DFT results

AgCd2GaSe2S2 [Cm]
functional: r2SCAN+rVV10 and r2SCAN
elastic stiffness C46: -1.7 GPa

orthorhombic Sr$_{2}$ZnAsP [No. 36]
functional: r2SCAN+rVV10 and r2SCAN
elastic stiffness C44: 26.5 GPa
elastic stiffness C55: 39.8 GPa
elastic stiffness C66: 40.0 GPa

CuAl5Te8 [P-42m]
functional: r2SCAN+rVV10
elastic stiffness C11: 57.8 GPa
elastic stiffness C12: 33.4 GPa
elastic stiffness C13: 27.4 GPa
elastic stiffness C33: 57.3 GPa
elastic stiffness C44: 28.6 GPa
elastic stiffness C66: 35.1 GPa

hexagonal Ti$_{6}$In$_{2}$S [No. 189]
functional: DFT (r2SCAN)
elastic stiffness C11: 172 GPa
elastic stiffness C12: 75.3 GPa
elastic stiffness C13: 102 GPa
elastic stiffness C33: 149 GPa
elastic stiffness C44: 75.9 GPa

monoclinic Ti$_{7}$Mn$_{2}$ [No. 12]
functional: DFT (r2SCAN)
elastic stiffness C11: 232 GPa
elastic stiffness C12: 81.2 GPa
elastic stiffness C13: 91.7 GPa
elastic stiffness C22: 275 GPa
elastic stiffness C23: 79.7 GPa
elastic stiffness C33: 224 GPa

monoclinic Ta$_{2}$Se$_{3}$ [No. 11]
functional: DFT (r2SCAN)
elastic stiffness C11: 103 GPa
elastic stiffness C12: 39.2 GPa
elastic stiffness C13: 46.1 GPa
elastic stiffness C22: 154 GPa
elastic stiffness C23: 59.3 GPa
elastic stiffness C33: 151 GPa

monoclinic TaVSi$_{4}$ [No. 3]
functional: DFT (r2SCAN)
elastic stiffness C11: 395 GPa
elastic stiffness C12: 76.4 GPa
elastic stiffness C13: 72.0 GPa
elastic stiffness C22: 473 GPa
elastic stiffness C23: 92.4 GPa
elastic stiffness C33: 371 GPa

orthorhombic BiIn$_{2}$Se$_{4}$ [No. 74]
functional: r2SCAN+rVV10
elastic stiffness C11: 66.8 GPa
elastic stiffness C12: 43.1 GPa
elastic stiffness C13: 45.3 GPa
elastic stiffness C22: 71.2 GPa
elastic stiffness C23: 52.1 GPa
elastic stiffness C33: 62.8 GPa

monoclinic Ta$_{2}$PtSe$_{6}$ [No. 12]
functional: r2SCAN+rVV10
elastic stiffness C11: 42.4 GPa
elastic stiffness C12: 12.0 GPa
elastic stiffness C13: 18.5 GPa
elastic stiffness C22: 153 GPa
elastic stiffness C23: 29.9 GPa
elastic stiffness C33: 151 GPa

Zr6C3O2N [C2/m]
functional: DFT (r2SCAN)
elastic stiffness C44: 150 GPa
elastic stiffness C55: 150 GPa
elastic stiffness C66: 145 GPa
elastic stiffness C15: -20.4 GPa
elastic stiffness C25: 22.3 GPa
elastic stiffness C35: -1.3 GPa

orthorhombic Sr$_{3}$Ag$_{2}$In$_{9}$ [No. 71]
functional: DFT (r2SCAN)
elastic stiffness C11: 87.1 GPa
elastic stiffness C12: 41.1 GPa
elastic stiffness C13: 23.0 GPa
elastic stiffness C22: 70.2 GPa
elastic stiffness C23: 25.4 GPa
elastic stiffness C33: 82.7 GPa

triclinic ZrF$_{4}$ [No. 2]
functional: DFT (r2SCAN)
elastic stiffness C44: 27.9 GPa
elastic stiffness C55: 26.5 GPa
elastic stiffness C66: 88.6 GPa
elastic stiffness C14: 7.5 GPa
elastic stiffness C15: -16.9 GPa
elastic stiffness C16: 25.1 GPa

orthorhombic Y$_{4}$ZnGa$_{3}$ [No. 44]
functional: DFT (r2SCAN)
elastic stiffness C11: 95.1 GPa
elastic stiffness C12: 59.6 GPa
elastic stiffness C13: 43.6 GPa
elastic stiffness C22: 116 GPa
elastic stiffness C23: 37.2 GPa
elastic stiffness C33: 136 GPa

triclinic Cr(SO$_{4}$)$_{2}$ [No. 1]
functional: r2SCAN+U
elastic stiffness C11: 75.5 GPa
elastic stiffness C12: 26.6 GPa
elastic stiffness C13: 34.3 GPa
elastic stiffness C22: 74.2 GPa
elastic stiffness C23: 39.3 GPa
elastic stiffness C33: 68.1 GPa

LaRh2Al10 [Cmcm]
functional: DFT (r2SCAN)
elastic stiffness C44: 71.2 GPa
elastic stiffness C55: 78.4 GPa
elastic stiffness C66: 72.7 GPa

monoclinic Ca$_{3}$PtSi$_{3}$ [No. 12]
functional: DFT (r2SCAN)
elastic stiffness C11: 116 GPa
elastic stiffness C12: 38.9 GPa
elastic stiffness C13: 37.0 GPa
elastic stiffness C22: 143 GPa
elastic stiffness C23: 42.0 GPa
elastic stiffness C33: 138 GPa

cubic Zr$_{4}$Ir$_{7}$Sn$_{6}$ [No. 229]
functional: DFT (r2SCAN)
elastic stiffness C11: 299 GPa
elastic stiffness C12: 128 GPa
elastic stiffness C44: 93.5 GPa

tetragonal VW$_{6}$Mo [No. 123]
functional: DFT (r2SCAN)
elastic stiffness C11: 482 GPa
elastic stiffness C12: 225 GPa
elastic stiffness C13: 191 GPa
elastic stiffness C33: 524 GPa
elastic stiffness C44: 128 GPa
elastic stiffness C66: 166 GPa

Y4SbAs2P [P2/m]
functional: r2SCAN+rVV10
elastic stiffness C11: 147 GPa
elastic stiffness C12: 39.3 GPa
elastic stiffness C13: 53.2 GPa
elastic stiffness C22: 147 GPa
elastic stiffness C23: 53.3 GPa
elastic stiffness C33: 135 GPa

orthorhombic Y$_{3}$RhPd$_{2}$InSn$_{2}$ [No. 38]
functional: DFT (r2SCAN)
elastic stiffness C44: 45.8 GPa
elastic stiffness C55: 53.9 GPa
elastic stiffness C66: 54.8 GPa

alpha-Sr$_{2}$V$_{2}$O$_{7}$ [No. 2]
functional: DFT (r2SCAN)
elastic stiffness C24: -3.6 GPa
elastic stiffness C25: -3.8 GPa
elastic stiffness C26: 0.9 GPa
elastic stiffness C34: -11.5 GPa
elastic stiffness C35: -9.0 GPa
elastic stiffness C36: -3.9 GPa

Ti4V2In5 [P2/m]
functional: DFT (r2SCAN)
elastic stiffness C46: 5.4 GPa

tetragonal TbRuAsO [No. 129]
functional: DFT (r2SCAN)
elastic stiffness C11: 220 GPa
elastic stiffness C12: 105 GPa
elastic stiffness C13: 79.9 GPa
elastic stiffness C33: 129 GPa
elastic stiffness C44: 40.4 GPa
elastic stiffness C66: 104 GPa

SrY4Ag5 [P4/mmm]
functional: DFT (r2SCAN)
elastic stiffness C11: 89.0 GPa
elastic stiffness C12: 46.7 GPa
elastic stiffness C13: 45.6 GPa
elastic stiffness C33: 93.5 GPa
elastic stiffness C44: 26.8 GPa
elastic stiffness C66: 31.4 GPa

TiWSi [Pnma]
functional: DFT (r2SCAN)
elastic stiffness C44: 129 GPa
elastic stiffness C55: 113 GPa
elastic stiffness C66: 155 GPa

orthorhombic WNiB$_{2}$ [No. 62]
functional: DFT (r2SCAN)
elastic stiffness C44: 232 GPa
elastic stiffness C55: 121 GPa
elastic stiffness C66: 205 GPa

trigonal CdZn$_{4}$S$_{5}$ [No. 156]
functional: DFT (r2SCAN)
elastic stiffness C11: 112 GPa
elastic stiffness C12: 54.3 GPa
elastic stiffness C13: 45.3 GPa
elastic stiffness C33: 144 GPa
elastic stiffness C44: 24.2 GPa
elastic stiffness C14: 0.0 GPa

monoclinic Ag$_{2}$CdSiSeS$_{3}$ [No. 8]
functional: DFT (r2SCAN)
elastic stiffness C11: 92.7 GPa
elastic stiffness C12: 39.9 GPa
elastic stiffness C13: 52.4 GPa
elastic stiffness C22: 83.5 GPa
elastic stiffness C23: 49.6 GPa
elastic stiffness C33: 75.0 GPa

rhombohedral Ga$_{2}$S$_{3}$ [No. 166]
functional: r2SCAN+rVV10
elastic stiffness C11: 155 GPa
elastic stiffness C12: 63.5 GPa
elastic stiffness C13: 13.1 GPa
elastic stiffness C33: 41.6 GPa
elastic stiffness C44: 13.9 GPa
elastic stiffness C14: 3.2 GPa

orthorhombic TiTa$_{6}$Rh [No. 38]
functional: DFT (r2SCAN)
elastic stiffness C44: 65.1 GPa
elastic stiffness C55: 82.8 GPa
elastic stiffness C66: 79.7 GPa

monoclinic Ca$_{3}$Al$_{2}$Si$_{4}$ [No. 12]
functional: DFT (r2SCAN)
elastic stiffness C11: 74.2 GPa
elastic stiffness C12: 56.3 GPa
elastic stiffness C13: 25.7 GPa
elastic stiffness C22: 146 GPa
elastic stiffness C23: 20.9 GPa
elastic stiffness C33: 133 GPa

tetragonal LaY$_{4}$Ag$_{5}$ [No. 123]
functional: DFT (r2SCAN)
elastic stiffness C11: 95.6 GPa
elastic stiffness C12: 53.2 GPa
elastic stiffness C13: 53.8 GPa
elastic stiffness C33: 102 GPa
elastic stiffness C44: 30.5 GPa
elastic stiffness C66: 34.3 GPa